DFT results

| Crystal | Symmetry | Functional | Result |
|---|---|---|---|
| BaLaPd$_{4}$In$_{2}$ | P$\bar{6}$m2 | DFT (r2SCAN) | abs(C$_{Q}$) for La 28.8 MHz; position of the highest-frequency peak in the lanthanum NQR spectrum 6.17 MHz; EFG V$_{zz}$ (In) 19.7 ×10²¹ V/m²; In-site field-gradient asymmetry parameter 0.00; abs(C$_{Q}$) for In 367 MHz; position of the highest-frequency peak in the indium NQR spectrum 61.2 MHz |
| szmikite (MnSO$_{4}$·H$_{2}$O) | - | r2SCAN+U | abs(C$_{Q}$) for H 0.222 MHz; position of the highest-frequency peak in the hydrogen NQR spectrum 0.171 MHz; EFG V$_{zz}$ (S) -1.07 ×10²¹ V/m²; S-site field-gradient asymmetry parameter 0.88; abs(C$_{Q}$) for S 1.80 MHz; position of the highest-frequency peak in the sulfur NQR spectrum 1.01 MHz |
| HfCo$_{2}$P$_{2}$ | I4/mmm | DFT (r2SCAN) | abs(C$_{Q}$) for Co 15.9 MHz; position of the highest-frequency peak in the cobalt NQR spectrum 3.41 MHz; EFG V$_{zz}$ (P) 4.26 ×10²¹ V/m²; P-site field-gradient asymmetry parameter 0.00 |
| CrSbS$_{2}$ | Pc | r2SCAN+rVV10 | abs(C$_{Q}$) for Sb 450 MHz; position of the highest-frequency peak in the antimony NQR spectrum 135 MHz |
| Fr$_{2}$SeBr$_{4}$Cl$_{2}$ | I4/mmm | r2SCAN+rVV10 | abs(C$_{Q}$) for Br 359 MHz; position of the highest-frequency peak in the bromine NQR spectrum 179 MHz; EFG V$_{zz}$ (Cl) 21.7 ×10²¹ V/m²; Cl-site field-gradient asymmetry parameter 0.00; abs(C$_{Q}$) for Cl 42.9 MHz; position of the highest-frequency peak in the chlorine NQR spectrum 21.5 MHz |
| Cs2RbFe(CN)6 | P21/c | DFT (r2SCAN) | abs(C$_{Q}$) for Rb 5.58 MHz; position of the highest-frequency peak in the rubidium NQR spectrum 3.14 MHz; EFG V$_{zz}$ (Fe) 12.0 ×10²¹ V/m²; Fe-site field-gradient asymmetry parameter 0.23 |
| Rb$_{2}$ReI$_{2}$Cl$_{4}$ | C2/m | r2SCAN+rVV10 | abs(C$_{Q}$) for Re 545 MHz; position of the highest-frequency peak in the rhenium NQR spectrum 164 MHz; EFG V$_{zz}$ (I) 49.2 ×10²¹ V/m²; I-site field-gradient asymmetry parameter 0.00; abs(C$_{Q}$) for I 818 MHz; position of the highest-frequency peak in the iodine NQR spectrum 245 MHz |
| ZrTi$_{3}$Mn$_{2}$ | P4/mmm | DFT (r2SCAN) | abs(C$_{Q}$) for Mn 13.6 MHz; position of the highest-frequency peak in the manganese NQR spectrum 4.07 MHz |
| BeInPO$_{4}$ | Pna2$_{1}$ | DFT (r2SCAN) | abs(C$_{Q}$) for In 145 MHz; position of the highest-frequency peak in the indium NQR spectrum 23.4 MHz; EFG V$_{zz}$ (P) -0.53 ×10²¹ V/m²; P-site field-gradient asymmetry parameter 0.60 |
| AlGeTe | R$\bar{3}$m | r2SCAN+rVV10 | abs(C$_{Q}$) for Ge 30.4 MHz; position of the highest-frequency peak in the germanium NQR spectrum 5.06 MHz; EFG V$_{zz}$ (Te) -13.6 ×10²¹ V/m²; Te-site field-gradient asymmetry parameter 0.00 |
| CsPbBrCl$_{2}$ | P4/mbm | r2SCAN+rVV10 | abs(C$_{Q}$) for Cl 15.5 MHz; position of the highest-frequency peak in the chlorine NQR spectrum 7.78 MHz |
| rhombohedral SrCaY2In4 | R-3m, no. 166 | DFT (r2SCAN) | abs(C$_{Q}$) for Ca 0.053 MHz; position of the highest-frequency peak in the calcium NQR spectrum 0.011 MHz; EFG V$_{zz}$ (Y) 0.23 ×10²¹ V/m²; Y-site field-gradient asymmetry parameter 0.00 |
| GaZrSe | I4/mmm | DFT (r2SCAN) | abs(C$_{Q}$) for Zr 2.80 MHz; position of the highest-frequency peak in the zirconium NQR spectrum 0.841 MHz; EFG V$_{zz}$ (Se) -3.35 ×10²¹ V/m²; Se-site field-gradient asymmetry parameter 0.00 |
| SrZnIn$_{2}$ | Cmcm | DFT (r2SCAN) | abs(C$_{Q}$) for Zn 5.62 MHz; position of the highest-frequency peak in the zinc NQR spectrum 1.61 MHz |
| CuSbAsTe | R$\bar{3}$m | r2SCAN+rVV10 | abs(C$_{Q}$) for Sb 168 MHz; position of the highest-frequency peak in the antimony NQR spectrum 50.4 MHz; EFG V$_{zz}$ (As) -2.71 ×10²¹ V/m²; As-site field-gradient asymmetry parameter 0.00; abs(C$_{Q}$) for As 20.4 MHz; position of the highest-frequency peak in the arsenic NQR spectrum 10.2 MHz |
| CuTaF$_{6}$ | I4/m | DFT (r2SCAN) | abs(C$_{Q}$) for Ta 48.9 MHz; position of the highest-frequency peak in the tantalum NQR spectrum 10.5 MHz |
| CaMgBi$_{3}$ | Pbcm | r2SCAN+rVV10 | abs(C$_{Q}$) for Mg 4.88 MHz; position of the highest-frequency peak in the magnesium NQR spectrum 1.45 MHz |
| TiMn$_{2}$Pd$_{8}$ | C2/m | DFT (r2SCAN) | abs(C$_{Q}$) for Mn 10.2 MHz; position of the highest-frequency peak in the manganese NQR spectrum 2.72 MHz |
| Ba$_{2}$Zn$_{3}$InGa$_{4}$ | P$\bar{4}$m2 | DFT (r2SCAN) | abs(C$_{Q}$) for In 148 MHz; position of the highest-frequency peak in the indium NQR spectrum 24.7 MHz |
| La$_{2}$Rh$_{6}$Sb | C2/m | DFT (r2SCAN) | abs(C$_{Q}$) for Sb 102 MHz; position of the highest-frequency peak in the antimony NQR spectrum 30.5 MHz |
| AgCu$_{2}$AsS$_{4}$ | I$\bar{4}$2m | DFT (r2SCAN) | abs(C$_{Q}$) for S 32.0 MHz; position of the highest-frequency peak in the sulfur NQR spectrum 16.0 MHz |
| SrMg$_{9}$Pd$_{2}$ | I4$_{1}$/amd | DFT (r2SCAN) | abs(C$_{Q}$) for Pd 33.0 MHz; position of the highest-frequency peak in the palladium NQR spectrum 9.87 MHz |
| Ba$_{2}$ZnGeN | P2$_{1}$/m | r2SCAN+rVV10 | abs(C$_{Q}$) for Ge 58.3 MHz; position of the highest-frequency peak in the germanium NQR spectrum 9.19 MHz; EFG V$_{zz}$ (N) 1.68 ×10²¹ V/m²; N-site field-gradient asymmetry parameter 0.16; abs(C$_{Q}$) for N 0.830 MHz; position of the highest-frequency peak in the nitrogen NQR spectrum 0.655 MHz |
| SrCu$_{6}$Al | Immm | DFT (r2SCAN) | abs(C$_{Q}$) for Al 6.39 MHz; position of the highest-frequency peak in the aluminum NQR spectrum 1.72 MHz |
| Sc2Mg2Zn | I4/mmm | DFT (r2SCAN) | abs(C$_{Q}$) for Mg 0.397 MHz; position of the highest-frequency peak in the magnesium NQR spectrum 0.119 MHz; EFG V$_{zz}$ (Zn) 1.13 ×10²¹ V/m²; Zn-site field-gradient asymmetry parameter 0.00; abs(C$_{Q}$) for Zn 3.32 MHz; position of the highest-frequency peak in the zinc NQR spectrum 0.997 MHz |
| Y$_{3}$NiGa$_{3}$Ge$_{2}$ | P$\bar{6}$2m | DFT (r2SCAN) | abs(C$_{Q}$) for Ge 59.3 MHz; position of the highest-frequency peak in the germanium NQR spectrum 9.88 MHz |
| La2Au3Al4Sb | P-4m2 | DFT (r2SCAN) | abs(C$_{Q}$) for Sb 242 MHz; position of the highest-frequency peak in the antimony NQR spectrum 72.6 MHz |
| LaScNi$_{2}$Ga$_{2}$ | P$\bar{3}$m1 | DFT (r2SCAN) | abs(C$_{Q}$) for Sc 9.53 MHz; position of the highest-frequency peak in the scandium NQR spectrum 2.04 MHz; EFG V$_{zz}$ (Ni) 5.10 ×10²¹ V/m²; Ni-site field-gradient asymmetry parameter 0.00; abs(C$_{Q}$) for Ni 20.0 MHz; position of the highest-frequency peak in the nickel NQR spectrum 10.0 MHz |
| SrMg$_{4}$Al | Pmma | DFT (r2SCAN) | abs(C$_{Q}$) for Al 4.08 MHz; position of the highest-frequency peak in the aluminum NQR spectrum 1.23 MHz |
| lithium hexafluorohafnate | P$\bar{3}$1m | DFT (r2SCAN) | abs(C$_{Q}$) for Hf 407 MHz; position of the highest-frequency peak in the hafnium NQR spectrum 87.2 MHz; EFG V$_{zz}$ (F) 4.33 ×10²¹ V/m²; F-site field-gradient asymmetry parameter 0.49 |
| LiCaVF$_{6}$ | P312 | r2SCAN+U | abs(C$_{Q}$) for Ca 1.03 MHz; position of the highest-frequency peak in the calcium NQR spectrum 0.222 MHz; EFG V$_{zz}$ (V) 9.00 ×10²¹ V/m²; V-site field-gradient asymmetry parameter 0.00; abs(C$_{Q}$) for V 11.3 MHz; position of the highest-frequency peak in the vanadium NQR spectrum 2.42 MHz |
| Hf3Ru3GeSi2 | P-62m | DFT (r2SCAN) | abs(C$_{Q}$) for Ru 42.5 MHz; position of the highest-frequency peak in the ruthenium NQR spectrum 12.7 MHz; EFG V$_{zz}$ (Ge) -5.33 ×10²¹ V/m²; Ge-site field-gradient asymmetry parameter 0.00; abs(C$_{Q}$) for Ge 25.2 MHz; position of the highest-frequency peak in the germanium NQR spectrum 4.21 MHz |